Calculated properties

r²SCAN run on Ag2SrF8 [I422] finished: nearest-neighbour bond length d(Ag–F) = 1.92 angstrom, nearest-neighbour bond length d(Sr–F) = 2.51 angstrom
r²SCAN run on MoCrO4 [Cmm2] finished: nearest-neighbour bond length d(Cr–O) = 1.90 angstrom, nearest-neighbour bond length d(Mo–O) = 1.90 angstrom
r²SCAN run on Fe14NiIr [Cmmm] finished: distance between nearest iron atoms = 2.44 angstrom, nearest-neighbour bond length d(Fe–Ir) = 2.50 angstrom, nearest-neighbour bond length d(Fe–Ni) = 2.50 angstrom
r²SCAN run on GaMg3Ba2Ge4 [P-4m2] finished: nearest-neighbour bond length d(Mg–Ge) = 2.71 angstrom, nearest-neighbour bond length d(Ga–Ge) = 2.75 angstrom, nearest-neighbour bond length d(Ba–Mg) = 3.58 angstrom